[PBEsol+SOC] tetragonal Ag2CoI4 (silver cobalt iodide) (P-42m), spins parallel: maximum site-projected spin moment = 2.259 Bohr magnetons, maximum on-site orbital magnetic moment (absolute value) = 0.233 Bohr magnetons
[HSE12s] spinel CuCr2Te4, spins parallel: maximum site-projected spin moment = 3.342 Bohr magnetons; vs observed: CuCr2Te4 (spinel, Fd-3m): ordered moment = 1.982 μB (for Cr, 298 K, B site)
[r2SCAN-L] BaCaMnO4 (I4mm): maximum site-projected spin moment = 2.575 Bohr magnetons
[LDA] LaCoPO (P4/nmm), (100) surface, 3.9 Å film: maximum site-projected spin moment = 0.000 Bohr magnetons